[r2SCAN+rVV10] amorphous Si60Sr23B9Y8 oxynitride with 35% N (remark: a learned potential made the glass): mean bond length = 2.079 angstrom, formation energy per atom = -2.422 eV atom⁻¹